Computed values

rev-vdW-DF2 run on TaBr2F2 (space group Immm) finished: net moment = 0.00 μB/formula unit